Computed values

## Sc2NiPtGa4 (Amm2)
r2SCAN results
density of states at the Fermi level with spin-orbit coupling: 0.36 per eV per atom

## Pt12Al3Sb (P4/mmm)
r2SCAN results
density of states at the Fermi level with spin-orbit coupling: 0.36 per eV per atom

## CrCo5Ir6 (Immm)
r2SCAN results
density of states at the Fermi level with spin-orbit coupling: 1.10 per eV per atom
cohesive energy E_c including the spin-orbit interaction: 5.41 eV per atom

## MnAu8Ga2 (C2/m)
r2SCAN results
density of states at the Fermi level with spin-orbit coupling: 0.26 per eV per atom

## NiPd3Au4 (I4/mmm)
r2SCAN results
density of states at the Fermi level with spin-orbit coupling: 0.58 per eV per atom

## Yb2CoIrO6 (C2/m)
r²SCAN+U results
density of states at the Fermi level with spin-orbit coupling: 0.75 per eV per atom

## HfAsH (P-6m2)
r2SCAN results
density of states at the Fermi level with spin-orbit coupling: 0.001 per eV per atom

## CoPtBe2 (Fm-3m)
r2SCAN results
density of states at the Fermi level with spin-orbit coupling: 0.22 per eV per atom
cohesive energy E_c including the spin-orbit interaction: 4.90 eV per atom

## KCdSn (Imm2)
r2SCAN results
density of states at the Fermi level with spin-orbit coupling: 0.21 per eV per atom

## Ta5VSb2 (P-4m2)
r2SCAN results
density of states at the Fermi level with spin-orbit coupling: 0.28 per eV per atom

## CaIr4Sb12 (Im-3)
r2SCAN results
density of states at the Fermi level with spin-orbit coupling: 0.24 per eV per atom

## Y2NbIr4Ge3 (P-4m2)
r2SCAN results
density of states at the Fermi level with spin-orbit coupling: 0.52 per eV per atom